Calculated properties

DFT-PBEsol run on Hf2MoGe2 (space group P4/mbm) finished: conventional cell volume = 170.4 Å³, number of formula units Z = 2, volume per atom = 17.04 Å³
DFT-PBEsol run on tetragonal Nb5MoCo4 (space group P4/mmm) finished: conventional cell volume (10 atoms) = 142.4 Å³
DFT-r2SCAN run on MgZnS2 (space group Pmc21) finished: unit cell volume = 168.5 Å³, number of atoms in the cell = 8
LAK run on cubic B4AsP3 (space group P-43m) finished: volume of the unit cell = 98.74 Å³, number of atoms in the cell = 8